* InGaAlSb3 (space group P3m1): DFT (r2SCAN) unit-cell volume 187.0 Å³, number of atoms in the cell 6, volume per atom 31.16 Å³